{"compound": "monoclinic HfO2", "space_group": "P21/c", "system": "at 300 K", "experiment": "thermal conductivity = 1.67 W/(m K) (monoclinic, 311 K)", "method": "r2SCAN", "lattice thermal conductivity [W m-1 K-1]": 12, "isotopically pure κph [W m-1 K-1]": 12, "κph with boundary scattering for 100 nm grains [W m-1 K-1]": 8.3, "lattice heat diffusivity [mm²/s]": 4.5, "volumetric heat capacity at constant volume [MJ/(m³ K)]": 2.72, "specific-heat-weighted anharmonic phonon linewidth in percent of frequency": 1.4}
{"compound": "NdSe2Tl", "space_group": "R-3m, rhombohedral", "system": "calculated at 300 K", "method": "r²SCAN+rVV10", "lattice thermal conductivity [W m-1 K-1]": 1.5, "isotopically pure κph [W m-1 K-1]": 1.6, "κph with boundary scattering for 100 nm grains [W m-1 K-1]": 1.2, "lattice heat diffusivity [mm²/s]": 1.2, "volumetric heat capacity at constant volume [MJ/(m³ K)]": 1.33, "specific-heat-weighted anharmonic phonon linewidth in percent of frequency": 2.5}
{"compound": "CaAl9ZrO15(BO3)", "space_group": "P63/m", "system": "at 600 K", "method": "r2SCAN", "κ_lat (a axis) [W m-1 K-1]": 3.3, "κL along b [W m-1 K-1]": 3.3, "κL along c [W m-1 K-1]": 5.0}
{"compound": "Lu2SiO5 (LSO)", "space_group": "P21/c, monoclinic", "system": "calculated at 600 K", "method": "r2SCAN", "lattice thermal conductivity [W m-1 K-1]": 2.1, "isotopically pure κph [W m-1 K-1]": 2.1, "κph with boundary scattering for 100 nm grains [W m-1 K-1]": 1.8, "lattice heat diffusivity [mm²/s]": 0.69, "volumetric heat capacity at constant volume [MJ/(m³ K)]": 3.08, "specific-heat-weighted anharmonic phonon linewidth in percent of frequency": 4.1}
{"compound": "Na2Ni(SeO4)2·2H2O", "space_group": "P-1", "system": "at 300 K", "method": "r²SCAN+U", "lattice thermal conductivity [W m-1 K-1]": 2.2, "isotopically pure κph [W m-1 K-1]": 2.2, "κph with boundary scattering for 100 nm grains [W m-1 K-1]": 1.9, "lattice heat diffusivity [mm²/s]": 0.86, "volumetric heat capacity at constant volume [MJ/(m³ K)]": 2.52}
{"compound": "orthorhombic BaF2", "space_group": "Pnma", "system": "at 300 K", "experiment": "BaF2 (Fm-3m): thermal conductivity = 0.109 W/(cm K) (single crystal, 305 K); BaF2 (fluorite, Fm-3m): thermal conductivity = 0.12 W/(cm K) (single crystal, 273 K)", "method": "r2SCAN", "κ_lat (a axis) [W m-1 K-1]": 1.7, "κL along b [W m-1 K-1]": 1.6, "κL along c [W m-1 K-1]": 1.5}
{"compound": "Cr8Mn3S16Zn", "space_group": "R3m, rhombohedral", "system": "calculated at 300 K", "method": "r2SCAN", "κ_lat (a axis) [W m-1 K-1]": 15, "κL along b [W m-1 K-1]": 15, "κL along c [W m-1 K-1]": 16}
{"compound": "HP2-SiS2", "space_group": "P21/c", "system": "at 300 K", "method": "r2SCAN", "κ_lat (a axis) [W m-1 K-1]": 3.4, "κL along b [W m-1 K-1]": 3.9, "κL along c [W m-1 K-1]": 2.9}
{"compound": "CuK2P", "space_group": "Cmcm, orthorhombic", "system": "calculated at 300 K", "method": "r²SCAN+rVV10", "lattice thermal conductivity [W m-1 K-1]": 2.0, "isotopically pure κph [W m-1 K-1]": 2.0, "κph with boundary scattering for 100 nm grains [W m-1 K-1]": 1.7, "lattice heat diffusivity [mm²/s]": 1.3, "volumetric heat capacity at constant volume [MJ/(m³ K)]": 1.55, "specific-heat-weighted anharmonic phonon linewidth in percent of frequency": 2.8}
{"compound": "YMnGaO5", "space_group": "Pbam", "system": "at 600 K", "method": "r²SCAN+U", "κ_lat (a axis) [W m-1 K-1]": 4.2, "κL along b [W m-1 K-1]": 5.5, "κL along c [W m-1 K-1]": 6.7}
{"compound": "ZnIn2O4 (zinc indate)", "space_group": "Pnma, orthorhombic", "system": "calculated at 300 K", "method": "r2SCAN", "lattice thermal conductivity [W m-1 K-1]": 6.1, "isotopically pure κph [W m-1 K-1]": 6.2, "κph with boundary scattering for 100 nm grains [W m-1 K-1]": 4.3, "lattice heat diffusivity [mm²/s]": 2.4, "volumetric heat capacity at constant volume [MJ/(m³ K)]": 2.58, "specific-heat-weighted anharmonic phonon linewidth in percent of frequency": 2.0}
{"compound": "G-La2Si2O7", "space_group": "P21/c", "system": "at 600 K", "method": "r2SCAN", "κ_lat (a axis) [W m-1 K-1]": 0.99, "κL along b [W m-1 K-1]": 1.1, "κL along c [W m-1 K-1]": 1.2}